Computed values

We ran r2SCAN on Fe6Pd5Au (Immm) and found that its energy above the hull (EAH) is 29 meV atom⁻¹, its E_coh is 4.42 eV/atom, its density of states at the Fermi energy is 0.58 per eV per atom, its unrenormalized Sommerfeld coefficient γ_0 is 16.4 mJ/(mol K²), its density is 10.6 g/cc and its E_form (SOC) is -0.094 eV/atom.
When Li2Ba3TaO6 (P-3m1) is calculated with r2SCAN, the energy above the hull (EAH) is 22 meV atom⁻¹, the E_coh is 5.61 eV/atom, the density of states at the Fermi energy is 0.13 per eV per atom, the unrenormalized Sommerfeld coefficient γ_0 is 3.6 mJ/(mol K²), the density is 5.67 g/cc and the E_form (SOC) is -2.752 eV/atom.
We ran r²SCAN+rVV10 on Ba2Ge2Bi (Cmmm) and found that its energy above the hull (EAH) is 44 meV atom⁻¹, its E_coh is 3.81 eV/atom, its density of states at the Fermi energy is 0.42 per eV per atom, its unrenormalized Sommerfeld coefficient γ_0 is 4.95 mJ/(mol K²), its density is 6.61 g/cc and its E_form (SOC) is -0.787 eV/atom.
When La2YAu3 (Cmmm) is calculated with r2SCAN, the energy above the hull (EAH) is 64 meV atom⁻¹, the E_coh is 4.56 eV/atom, the density of states at the Fermi energy is 0.73 per eV per atom, the unrenormalized Sommerfeld coefficient γ_0 is 10.32 mJ/(mol K²), the density is 10.4 g/cc and the E_form (SOC) is -0.879 eV/atom.
We ran r²SCAN+rVV10 on Ca2EuAsCl3 (P4/mmm) and found that its energy above the hull (EAH) is 22 meV atom⁻¹, its E_coh is 4.31 eV/atom, its density of states at the Fermi energy is 0.019 per eV per atom, its unrenormalized Sommerfeld coefficient γ_0 is 0.35 mJ/(mol K²) and its density is 3.53 g/cc.
We ran r2SCAN on Zr4Nb2C3Bi3 (C2/c) and found that its energy above the hull (EAH) is 82 meV atom⁻¹, its E_coh is 6.05 eV/atom, its density of states at the Fermi energy is 0.51 per eV per atom, its unrenormalized Sommerfeld coefficient γ_0 is 14.3 mJ/(mol K²), its density is 9.27 g/cc and its E_form (SOC) is -0.590 eV/atom.
When CrCo2B4 (Immm) is calculated with r2SCAN, the energy above the hull (EAH) is 3 meV atom⁻¹, the E_coh is 5.70 eV/atom, the density of states at the Fermi energy is 0.24 per eV per atom, the unrenormalized Sommerfeld coefficient γ_0 is 3.92 mJ/(mol K²) and the density is 6.69 g/cc.
We ran r2SCAN on Ag6ZnAl2 (C2/c) and found that its energy above the hull (EAH) is 55 meV atom⁻¹, its E_coh is 2.88 eV/atom, its density of states at the Fermi energy is 0.22 per eV per atom, its unrenormalized Sommerfeld coefficient γ_0 is 4.68 mJ/(mol K²) and its density is 8.60 g/cc.
We ran r2SCAN on Sr2Ca3Zn2 (C2/m) and found that its energy above the hull (EAH) is 31 meV atom⁻¹, its E_coh is 1.94 eV/atom, its density of states at the Fermi energy is 0.73 per eV per atom, its unrenormalized Sommerfeld coefficient γ_0 is 12.11 mJ/(mol K²) and its density is 2.77 g/cc.
When Cs2InW3O12 (R-3m) is calculated with r2SCAN, the energy above the hull (EAH) is 91 meV atom⁻¹, the E_coh is 5.60 eV/atom, the density of states at the Fermi energy is 0.47 per eV per atom, the unrenormalized Sommerfeld coefficient γ_0 is 19.8 mJ/(mol K²), the density is 6.51 g/cc and the E_form (SOC) is -2.159 eV/atom.
We ran r2SCAN on Sc2HfTaN4 (P2/m) and found that its energy above the hull (EAH) is 80 meV atom⁻¹, its E_coh is 7.10 eV/atom, its density of states at the Fermi energy is 0.29 per eV per atom, its unrenormalized Sommerfeld coefficient γ_0 is 5.52 mJ/(mol K²), its density is 9.43 g/cc and its E_form (SOC) is -1.905 eV/atom.
When Ba6RhPt2Au (R3) is calculated with r2SCAN, the energy above the hull (EAH) is 53 meV atom⁻¹, the E_coh is 3.83 eV/atom, the density of states at the Fermi energy is 0.56 per eV per atom, the unrenormalized Sommerfeld coefficient γ_0 is 13.3 mJ/(mol K²), the density is 6.38 g/cc and the E_form (SOC) is -0.545 eV/atom.
We ran r2SCAN on BaIr2Zn3 (Cmcm) and found that its energy above the hull (EAH) is 8 meV atom⁻¹, its E_coh is 3.80 eV/atom, its density of states at the Fermi energy is 0.55 per eV per atom, its unrenormalized Sommerfeld coefficient γ_0 is 7.74 mJ/(mol K²), its density is 10.23 g/cc and its E_form (SOC) is -0.351 eV/atom.
We ran r2SCAN on La6CoIr2Pd (R3) and found that its energy above the hull (EAH) is 89 meV atom⁻¹, its E_coh is 5.17 eV/atom, its density of states at the Fermi energy is 0.68 per eV per atom, its unrenormalized Sommerfeld coefficient γ_0 is 16.0 mJ/(mol K²), its density is 7.76 g/cc and its E_form (SOC) is -0.490 eV/atom.
We ran r2SCAN on CaCeH5 (I4_1md) and found that its energy above the hull (EAH) is 17 meV atom⁻¹, its E_coh is 3.18 eV/atom, its density of states at the Fermi energy is 0.15 per eV per atom, its unrenormalized Sommerfeld coefficient γ_0 is 2.52 mJ/(mol K²) and its density is 3.84 g/cc.
We ran r²SCAN+U on TlPu2F8 (C2/m) and found that its energy above the hull (EAH) is 7 meV atom⁻¹, its density of states at the Fermi energy is 0.74 per eV per atom, its unrenormalized Sommerfeld coefficient γ_0 is 19.2 mJ/(mol K²), its density is 8.10 g/cc and its Fermi-level density of states g(E_F) in the presence of SOC is 0.75 per eV per atom.
We ran r2SCAN on Pd4Au2Ga (P1) and found that its energy above the hull (EAH) is 44 meV atom⁻¹, its E_coh is 4.02 eV/atom, its density of states at the Fermi energy is 0.33 per eV per atom, its unrenormalized Sommerfeld coefficient γ_0 is 5.46 mJ/(mol K²), its density is 13.48 g/cc and its E_form (SOC) is -0.299 eV/atom.
We ran r²SCAN+rVV10 on PaZrBr5 (P2_1/m) and found that its energy above the hull (EAH) is 89 meV atom⁻¹, its E_coh is 4.39 eV/atom, its density of states at the Fermi energy is 0.08 per eV per atom, its unrenormalized Sommerfeld coefficient γ_0 is 1.40 mJ/(mol K²), its density is 6.02 g/cc and its E_form (SOC) is -1.486 eV/atom.
When CaRu2C2 (I4/mmm) is calculated with r2SCAN, the energy above the hull (EAH) is 217 meV atom⁻¹, the E_coh is 5.90 eV/atom, the density of states at the Fermi energy is 0.34 per eV per atom, the unrenormalized Sommerfeld coefficient γ_0 is 4.00 mJ/(mol K²) and the density is 6.21 g/cc.
We ran r2SCAN on Pd5AgAu6 (Cmmm) and found that its energy above the hull (EAH) is 8 meV atom⁻¹, its E_coh is 3.77 eV/atom, its density of states at the Fermi energy is 0.35 per eV per atom, its unrenormalized Sommerfeld coefficient γ_0 is 10.0 mJ/(mol K²), its density is 15.44 g/cc and its E_form (SOC) is -0.117 eV/atom.
When Ac2BiI2 (R-3m) is calculated with r²SCAN+rVV10, the energy above the hull (EAH) is 4 meV atom⁻¹, the E_coh is 4.13 eV/atom, the density of states at the Fermi energy is 0.34 per eV per atom, the unrenormalized Sommerfeld coefficient γ_0 is 4.00 mJ/(mol K²), the density is 7.00 g/cc and the E_form (SOC) is -1.485 eV/atom.
We ran r2SCAN on LaPd2In2 (P2_1/m) and found that its energy above the hull (EAH) is 28 meV atom⁻¹, its E_coh is 4.16 eV/atom, its density of states at the Fermi energy is 0.51 per eV per atom, its unrenormalized Sommerfeld coefficient γ_0 is 6.05 mJ/(mol K²) and its density is 8.40 g/cc.
We ran r2SCAN on Sc4Ni2CuAg (R-3m) and found that its energy above the hull (EAH) is 32 meV atom⁻¹, its E_coh is 4.36 eV/atom, its density of states at the Fermi energy is 0.72 per eV per atom, its unrenormalized Sommerfeld coefficient γ_0 is 13.60 mJ/(mol K²) and its density is 5.73 g/cc.
When Rh5GeB2 (Immm) is calculated with r2SCAN, the energy above the hull (EAH) is 85 meV atom⁻¹, the E_coh is 5.76 eV/atom, the density of states at the Fermi energy is 0.50 per eV per atom, the unrenormalized Sommerfeld coefficient γ_0 is 9.52 mJ/(mol K²) and the density is 10.22 g/cc.